Computed values

[r²SCAN+rVV10] monolayer WS2 on TaS2: energy per unit area to separate the interface into unrelaxed slabs = 0.299 J m-2, height of the monolayer above the substrate surface = 3.31 Å, contact work function = 6.14 eV, vacuum level shift on adding the 2D layer = -0.330 eV
[r²SCAN+rVV10] monolayer MoSe2 on Y(10-10) (remark: the sheet didn't stay whole): energy per unit area to separate the interface into unrelaxed slabs = 2.19 J m-2, height of the monolayer above the substrate surface = 2.05 Å, contact work function = 3.49 eV, vacuum level shift on adding the 2D layer = 1.17 eV
[r²SCAN+rVV10] Rh(111)/monolayer WS2: energy per unit area to separate the interface into unrelaxed slabs = 1.305 J m-2, height of the monolayer above the substrate surface = 2.277 Å, contact work function = 5.276 eV, vacuum level shift on adding the 2D layer = -0.526 eV
[r²SCAN+rVV10] PdBi2/monolayer MoSi2N4: energy per unit area to separate the interface into unrelaxed slabs = 0.308 J m-2, height of the monolayer above the substrate surface = 3.62 Å, contact work function = 3.85 eV, vacuum level shift on adding the 2D layer = -0.205 eV
[r²SCAN+rVV10] In(001)/monolayer WSSe (S side down): energy per unit area to separate the interface into unrelaxed slabs = 0.390 J m-2, height of the monolayer above the substrate surface = 3.20 Å, contact work function = 4.07 eV, vacuum level shift on adding the 2D layer = -0.341 eV
[r²SCAN+rVV10] NbC(100)/monolayer SnSe2: energy per unit area to separate the interface into unrelaxed slabs = 1.08 J m-2, height of the monolayer above the substrate surface = 2.74 Å, contact work function = 3.78 eV, vacuum level shift on adding the 2D layer = 1.17 eV
[r²SCAN+rVV10] ZrN(100)/monolayer TiS3 (remark: the sheet didn't stay whole): energy per unit area to separate the interface into unrelaxed slabs = 3.46 J m-2, height of the monolayer above the substrate surface = 2.56 Å, contact work function = 2.16 eV, vacuum level shift on adding the 2D layer = 2.80 eV
[r²SCAN+rVV10] Pt(111)/monolayer MoSi2N4: energy per unit area to separate the interface into unrelaxed slabs = 0.552 J m-2, height of the monolayer above the substrate surface = 3.109 Å, contact work function = 5.819 eV, vacuum level shift on adding the 2D layer = -0.921 eV
[r²SCAN+rVV10] RhTe2/monolayer Bi2Se3: energy per unit area to separate the interface into unrelaxed slabs = 0.319 J m-2, height of the monolayer above the substrate surface = 3.145 Å, contact work function = 5.194 eV
[r²SCAN+rVV10] Bi(0001)/monolayer ZrSe3 (remark: the sheet didn't stay whole): energy per unit area to separate the interface into unrelaxed slabs = 0.562 J m-2, height of the monolayer above the substrate surface = 2.874 Å, contact work function = 4.208 eV, vacuum level shift on adding the 2D layer = 1.236 eV
[r²SCAN+rVV10] HfTe2/monolayer WSSe (Se side down): energy per unit area to separate the interface into unrelaxed slabs = 0.265 J m-2, height of the monolayer above the substrate surface = 3.623 Å, contact work function = 4.883 eV, vacuum level shift on adding the 2D layer = 0.650 eV
[r²SCAN+rVV10] NiTe2/monolayer MoTe2: energy per unit area to separate the interface into unrelaxed slabs = 0.306 J m-2, height of the monolayer above the substrate surface = 3.64 Å, contact work function = 4.66 eV, vacuum level shift on adding the 2D layer = -0.231 eV
[r²SCAN+rVV10] monolayer phosphorene on VS2: energy per unit area to separate the interface into unrelaxed slabs = 0.346 J m-2, height of the monolayer above the substrate surface = 3.25 Å, contact work function = 5.67 eV, vacuum level shift on adding the 2D layer = -0.435 eV
[r²SCAN+rVV10] monolayer MoS2 on Cu(111): energy per unit area to separate the interface into unrelaxed slabs = 1.03 J m-2, height of the monolayer above the substrate surface = 2.31 Å, contact work function = 4.92 eV, vacuum level shift on adding the 2D layer = -0.204 eV
[r²SCAN+rVV10] monolayer ZrS2 on Nb2CS2: energy per unit area to separate the interface into unrelaxed slabs = 0.269 J m-2, height of the monolayer above the substrate surface = 3.352 Å, contact work function = 5.749 eV, vacuum level shift on adding the 2D layer = -0.003 eV
[r²SCAN+rVV10] Td-WTe2/monolayer TiS3: energy per unit area to separate the interface into unrelaxed slabs = 0.295 J m-2, height of the monolayer above the substrate surface = 3.351 Å, contact work function = 4.749 eV, vacuum level shift on adding the 2D layer = 0.318 eV